Computed values

| Formula | Symmetry | System | Theory | Remark | Result |
|---|---|---|---|---|---|
| monoclinic ordered Ba$_{0.5}$Ca$_{0.5}$Sb$_{2}$ | Pm | - | r2SCAN+rVV10 | - | mean Bader charge (Ba) 1.25 e; mean Bader charge (Ca) 1.41 e; mean Bader charge (Sb) -0.66 e |
| tetragonal ordered In$_{0.75}$Ga$_{0.25}$N | I$\bar{4}$2m | - | the study of doping limits (r2SCAN, against HSE06's band edges) | - | p-type doping limit above the valence-band top 0.15 eV; n-type doping limit below the conduction-band bottom -2.63 eV |
| C4H9FeN2O2S | C2/m | - | r2SCAN+rVV10 | - | electron density of states mass 19 m_e; effective density of conduction states at 300 K 2e+21 per cm³; distance to the next conduction band of its spin 0.38 eV; hole mass 31 m_e; hole density of states mass 12 m_e; effective density of valence states at 300 K 1.1e+21 per cm³ |
| Sc2InYN4 | Cm | - | evGW0@PBEsol | - | calculated band gap 2.05 eV |
| orthorhombic PbIn$_{2}$Te$_{2}$Se$_{2}$ | Cccm | - | HSE06 hybrid DFT | - | calculated least direct gap 1.87 eV |
| RbTlNpF6 | P-31c | - | r2SCAN meta-GGA | - | net moment 0.00 μB per atom |
| tetragonal FeNi$_{9}$Al$_{2}$ | P4/mmm | - | r2SCAN meta-GGA | - | net moment 0.60 μB per atom |
| hexagonal IrNi$_{5}$ | P$\bar{6}$2m | at a pressure of 4 GPa | PBEsol+DMFT | - | calculated band gap 0.00 eV |
| tetragonal ordered AgIn$_{0.5}$Al$_{0.5}$Se$_{2}$ | I$\bar{4}$ | - | r2SCAN and r2SCAN+rVV10 | signs depend on the cell's orientation | Pockels coefficient (r41) -3.64 pm/V; Pockels coefficient (r63) -3.31 pm/V; Pockels coefficient (r51) 1.58 pm/V; Pockels coefficient (r13) 1.48 pm/V |
| triclinic ordered In$_{0.5}$Ga$_{1.5}$O$_{3}$ | P$\bar{1}$ | tin on the indium site | HSE06 hybrid DFT | further charges may be stable | transition level above valence band (+1/0) 3.73 eV; transition level below conduction band (+1/0) 0.03 eV |
| monoclinic MgGaSiAs$_{3}$ | Cc | carriers: holes, per-atom: 0.1 | r2SCAN meta-GGA | - | superconducting temperature with 0.1 holes per atom in r2SCAN 5.9 K; superconducting temperature by anisotropic theory with 0.1 holes per atom in r2SCAN 6.3 K; electron-phonon coupling λ with 0.1 holes per atom in r2SCAN 0.78; logarithmic mean energy of the phonons that couple with 0.1 holes per atom in r2SCAN 12.7 meV |
| tetragonal SrCa$_{2}$F$_{6}$ | I4/mmm | - | r2SCAN meta-GGA | - | isochoric specific heat at 298 K 0.705 J/(g K) |
| tetragonal CaCu$_{8}$As$_{4}$ | I4/m | - | r2SCAN meta-GGA | - | reflectance (450 nm) 45 %; reflectance (550 nm) 46 %; reflectance (633 nm) 44 %; reflectance (650 nm) 43 % |
| CeO | Fm-3m | - | r2SCAN meta-GGA | - | shear modulus 77.6 GPa; Young's modulus 192 GPa |
| CoCu5 | Cmmm | - | EAM (force field) | - | lowest optical phonon at the zone centre (negative if imaginary) 149.5 cm⁻¹ |
| triclinic C$_{28}$H$_{28}$Cl$_{2}$Sn$_{2}$ | P$\bar{1}$ | - | r2SCAN+rVV10 | - | mean Bader basin volume (Sn) 18.3 Å³; mean Bader basin volume (C) 11.8 Å³; mean Bader basin volume (H) 6.7 Å³; mean Bader basin volume (Cl) 33.4 Å³ |